First-principles data

compound & symmetry & theory & incompressibility [GPa] \\
\hline
Pd3Pt5 & P4/mmm & DFT-r2SCAN & 232 \\
Nb$_5$Se$_8$ & C2/m & DFT (LDA) & 75 \\